Computed values

MgAg4Sn [No. 65]
functional: r2SCAN
bare intraband plasma frequency ħω_p: 7.17 eV
smallest principal value of unscreened ħω_p: 7.03 eV
lowest plasmon energy: 9.27 eV
localized surface plasmon resonance quality factor −ε1/ε2 at 633 nm: 0.64
absorptance averaged over the solar spectrum in the opaque limit: 27 %
T_vis of a 10 nm film: 23 %

Sr2AuO4 [No. 139], lattice parameters set to Sr2CuO4 values
functional: r2SCAN+rVV10
average DOS within approximately ±0.2 eV of the Fermi level: 0.085 states/eV per atom